First-principles data

C10H7BrN2 (P21/c)
functional: r²SCAN+rVV10
number of electrons in occupied 2p states per C atom: 2.7
carbon 2p band centre (filled states only, valence band top at zero): -5.25 eV
number of electrons in occupied 1s states per H atom: 0.6
hydrogen 1s band centre (filled states only, valence band top at zero): -6.47 eV
number of electrons in occupied 2p states per N atom: 3.5
nitrogen 2p band centre (filled states only, valence band top at zero): -4.95 eV

O2 Pt1 Rb3 (Pnnm, No. 58)
functional: r²SCAN+rVV10
number of electrons in occupied 4p states per Rb atom: 5.9
rubidium 4p band centre (filled states only, valence band top at zero): -12.12 eV
number of electrons in occupied 5d states per Pt atom: 8.6
platinum 5d band centre (filled states only, valence band top at zero): -2.67 eV
number of electrons in occupied 2p states per O atom: 5.1
oxygen 2p band centre (filled states only, valence band top at zero): -3.37 eV

Rh4Zn3As (P4/mmm)
functional: r²SCAN
number of electrons in occupied 4p states per As atom: 3.5
occupied As 4p band centre relative to E_F: -5.74 eV

Ag1 Ga2 Y1 Zn1 (I4̄m2, No. 119)
functional: r²SCAN
number of electrons in occupied 4s states per Ga atom: 1.2
occupied Ga 4s band centre relative to E_F: -6.94 eV
number of electrons in occupied 4p states per Ga atom: 2.8
occupied Ga 4p band centre relative to E_F: -2.81 eV

Co1 In1 (P6/mmm, No. 191)
functional: r²SCAN
number of electrons in occupied 3d states per Co atom: 7.8
occupied Co 3d band centre relative to E_F: -2.59 eV
number of electrons in occupied 5s states per In atom: 1.2
occupied In 5s band centre relative to E_F: -5.89 eV
number of electrons in occupied 5p states per In atom: 2.2
occupied In 5p band centre relative to E_F: -3.39 eV

I8 Rb1 Tl2 U1 (P1̄, No. 2)
functional: r²SCAN+U
number of electrons in occupied 4p states per Rb atom: 6.0
rubidium 4p band centre (filled states only, valence band top at zero): -10.55 eV
number of electrons in occupied 6s states per Tl atom: 2.0
thallium 6s band centre (filled states only, valence band top at zero): -4.14 eV
number of electrons in occupied 6p states per Tl atom: 0.9
number of electrons in occupied 6d states per U atom: 2.6

HfRhPtCu (Pmmm)
functional: r²SCAN
number of electrons in occupied 5d states per Hf atom: 2.9
occupied Hf 5d band centre relative to E_F: -4.14 eV
number of electrons in occupied 4d states per Rh atom: 8.4
occupied Rh 4d band centre relative to E_F: -3.23 eV
number of electrons in occupied 5d states per Pt atom: 9.0
occupied Pt 5d band centre relative to E_F: -4.42 eV

Pt4 Sn3 Y2 Zn1 (P4̄m2, No. 115)
functional: r²SCAN
number of electrons in occupied 4d states per Y atom: 2.0
occupied Y 4d band centre relative to E_F: -2.44 eV
number of electrons in occupied 5d states per Pt atom: 9.1
occupied Pt 5d band centre relative to E_F: -3.63 eV
number of electrons in occupied 3d states per Zn atom: 10
occupied Zn 3d band centre relative to E_F: -7.30 eV

Cl6 Cr1 In2 Zn1 (Cm, No. 8)
functional: r²SCAN+U+rVV10
number of electrons in occupied 3d states per Zn atom: 10
zinc 3d band centre (filled states only, valence band top at zero): -7.09 eV
number of electrons in occupied 5s states per In atom: 1.9
indium 5s band centre (filled states only, valence band top at zero): -2.43 eV
number of electrons in occupied 5p states per In atom: 0.8
number of electrons in occupied 3d states per Cr atom: 4.6

In1 P1 Se5 Ti1 (C2/m, No. 12)
functional: r²SCAN+rVV10
number of electrons in occupied 5s states per In atom: 1.9
indium 5s band centre (filled states only, valence band top at zero): -2.99 eV
number of electrons in occupied 5p states per In atom: 1.0
number of electrons in occupied 3d states per Ti atom: 2.6
titanium 3d band centre (filled states only, valence band top at zero): -2.79 eV
number of electrons in occupied 3p states per P atom: 2.9

Br6 Li2 Zr1 (P3̄1m, No. 162)
functional: r²SCAN+rVV10
number of electrons in occupied 4d states per Zr atom: 2.5
number of electrons in occupied 4p states per Br atom: 5.4
bromine 4p band centre (filled states only, valence band top at zero): -1.50 eV

ilmenite-type NiMnO₃
functional: r²SCAN+U
number of electrons in occupied 3d states per Ni atom: 8.2
nickel 3d band centre (filled states only, valence band top at zero): -2.47 eV
number of electrons in occupied 3d states per Mn atom: 4.8
manganese 3d band centre (filled states only, valence band top at zero): -3.85 eV
number of electrons in occupied 2p states per O atom: 5.0
oxygen 2p band centre (filled states only, valence band top at zero): -3.16 eV

Au2InSnBi (C2/m)
functional: r²SCAN+rVV10
number of electrons in occupied 6p states per Bi atom: 3.2
occupied Bi 6p band centre relative to E_F: -3.05 eV

Al5 Pt3 Sr1 (Cmcm, No. 63)
functional: r²SCAN
number of electrons in occupied 5d states per Pt atom: 9.1
occupied Pt 5d band centre relative to E_F: -4.10 eV
number of electrons in occupied 3p states per Al atom: 2.3
occupied Al 3p band centre relative to E_F: -3.85 eV

Ag2 F8 In1 La1 (P2/m, No. 10)
functional: r²SCAN
number of electrons in occupied 5s states per In atom: 0.5
indium 5s band centre (filled states only, valence band top at zero): -6.44 eV
number of electrons in occupied 5p states per In atom: 0.5
indium 5p band centre (filled states only, valence band top at zero): -4.94 eV
number of electrons in occupied 2p states per F atom: 5.6
fluorine 2p band centre (filled states only, valence band top at zero): -3.92 eV

Ba8 Bi3 Sb2 (Cmmm, No. 65)
functional: r²SCAN+rVV10
number of electrons in occupied 5p states per Ba atom: 6.0
occupied Ba 5p band centre relative to E_F: -14.58 eV
number of electrons in occupied 6s states per Bi atom: 1.8
occupied Bi 6s band centre relative to E_F: -10.31 eV
number of electrons in occupied 6p states per Bi atom: 4.9
occupied Bi 6p band centre relative to E_F: -1.84 eV

Cu2 Sc3 Y1 (Pmc2₁, No. 26)
functional: r²SCAN
number of electrons in occupied 4d states per Y atom: 2.3
occupied Y 4d band centre relative to E_F: -1.47 eV
number of electrons in occupied 3d states per Sc atom: 1.8
occupied Sc 3d band centre relative to E_F: -1.24 eV
number of electrons in occupied 3d states per Cu atom: 9.7
occupied Cu 3d band centre relative to E_F: -3.42 eV

ilmenite cadmium metastannate
functional: r²SCAN
number of electrons in occupied 4d states per Cd atom: 10
cadmium 4d band centre (filled states only, valence band top at zero): -5.96 eV
number of electrons in occupied 5s states per Sn atom: 0.7
tin 5s band centre (filled states only, valence band top at zero): -5.86 eV
number of electrons in occupied 5p states per Sn atom: 0.9
tin 5p band centre (filled states only, valence band top at zero): -3.20 eV

Al1 Sn1 Y1 (Cmcm, No. 63)
functional: r²SCAN
number of electrons in occupied 4d states per Y atom: 2.2
occupied Y 4d band centre relative to E_F: -2.19 eV
number of electrons in occupied 3p states per Al atom: 2.1
occupied Al 3p band centre relative to E_F: -3.55 eV
number of electrons in occupied 5s states per Sn atom: 1.3
occupied Sn 5s band centre relative to E_F: -7.75 eV

beta-manganese(II) pyrovanadate
functional: r²SCAN+U
number of electrons in occupied 3d states per Mn atom: 5.1
manganese 3d band centre (filled states only, valence band top at zero): -2.63 eV
number of electrons in occupied 3d states per V atom: 2.9
vanadium 3d band centre (filled states only, valence band top at zero): -4.75 eV
number of electrons in occupied 2p states per O atom: 4.9
oxygen 2p band centre (filled states only, valence band top at zero): -3.91 eV

Br6 Cs1 Pa1 (R3̄m, No. 166)
functional: r²SCAN+rVV10
number of electrons in occupied 5p states per Cs atom: 6.0
cesium 5p band centre (filled states only, valence band top at zero): -7.14 eV
number of electrons in occupied 6d states per Pa atom: 2.6
number of electrons in occupied 5f states per Pa atom: 1.6
protactinium 5f band centre (filled states only, valence band top at zero): -1.05 eV
number of electrons in occupied 4p states per Br atom: 5.2

Hf1 In5 Mg4 (P4/mmm, No. 123)
functional: r²SCAN
number of electrons in occupied 5d states per Hf atom: 3.1
occupied Hf 5d band centre relative to E_F: -1.84 eV
number of electrons in occupied 5s states per In atom: 1.3
occupied In 5s band centre relative to E_F: -5.66 eV
number of electrons in occupied 5p states per In atom: 2.7
occupied In 5p band centre relative to E_F: -3.10 eV

Hf3 N6 Sc2 Ti1 (C2/m, No. 12)
functional: r²SCAN
number of electrons in occupied 3d states per Sc atom: 1.6
occupied Sc 3d band centre relative to E_F: -4.29 eV
number of electrons in occupied 5d states per Hf atom: 2.3
occupied Hf 5d band centre relative to E_F: -4.96 eV
number of electrons in occupied 3d states per Ti atom: 2.5
occupied Ti 3d band centre relative to E_F: -3.22 eV

C14 Laves phase TiFe2 (P63/mmc)
functional: r²SCAN
number of electrons in occupied 3d states per Ti atom: 2.9
occupied Ti 3d band centre relative to E_F: -2.07 eV
number of electrons in occupied 3d states per Fe atom: 6.8
occupied Fe 3d band centre relative to E_F: -2.70 eV

Ag6 Br1 Cl5 (P3m1, No. 156)
functional: r²SCAN+rVV10
number of electrons in occupied 4d states per Ag atom: 9.9
silver 4d band centre (filled states only, valence band top at zero): -2.25 eV
number of electrons in occupied 4p states per Br atom: 5.5
bromine 4p band centre (filled states only, valence band top at zero): -3.23 eV
number of electrons in occupied 3p states per Cl atom: 5.6
chlorine 3p band centre (filled states only, valence band top at zero): -3.29 eV

B4 Cr2 Mn1 Mo1 (Pmm2, No. 25)
functional: r²SCAN
number of electrons in occupied 2p states per B atom: 2.5
occupied B 2p band centre relative to E_F: -5.23 eV

TiVInC (P-6m2)
functional: r²SCAN
number of electrons in occupied 5p states per In atom: 2.3
occupied In 5p band centre relative to E_F: -3.29 eV
number of electrons in occupied 2p states per C atom: 3.3
occupied C 2p band centre relative to E_F: -4.07 eV

Ag2 Bi1 Sn1 (Pbcm, No. 57)
functional: r²SCAN+rVV10
number of electrons in occupied 6s states per Bi atom: 1.9
occupied Bi 6s band centre relative to E_F: -10.98 eV
number of electrons in occupied 6p states per Bi atom: 3.4
occupied Bi 6p band centre relative to E_F: -2.83 eV

As2 Ni8 Sb1 (C2/m, No. 12)
functional: r²SCAN
number of electrons in occupied 4s states per As atom: 1.6
occupied As 4s band centre relative to E_F: -12.88 eV
number of electrons in occupied 4p states per As atom: 3.8
occupied As 4p band centre relative to E_F: -5.54 eV

Y3RuO7 (C2221)
functional: r²SCAN
number of electrons in occupied 4d states per Y atom: 1.1
yttrium 4d band centre (filled states only, valence band top at zero): -2.76 eV
number of electrons in occupied 4d states per Ru atom: 5.5
ruthenium 4d band centre (filled states only, valence band top at zero): -4.08 eV
number of electrons in occupied 2p states per O atom: 4.9
oxygen 2p band centre (filled states only, valence band top at zero): -2.41 eV

Sr4Mg3Rh2 (C2/m)
functional: r²SCAN
number of electrons in occupied 4d states per Rh atom: 9.1
occupied Rh 4d band centre relative to E_F: -1.78 eV

Br4 K1 Rb1 Tl2 (P2/m, No. 10)
functional: r²SCAN+rVV10
number of electrons in occupied 6p states per Tl atom: 0.8
number of electrons in occupied 4p states per Br atom: 5.6
bromine 4p band centre (filled states only, valence band top at zero): -1.33 eV